DFT results

Q: What does PBEsol give for Th₃OsIr₂Sn₃ (P-62m)?
A: The line resistivity at 8 nm linewidth and 300 K (square cross-section) is 55.4 uOhm cm.

Task: estimate the PBE+D4 result for zincblende cadmium telluride.
Answer: directional harmonic mean hole mass ⟨1/m_h*⟩⁻¹ 0.151 m₀
In experiments on CdTe (F-43m), the hole mass is 0.66 m_e (zincblende, 77 K).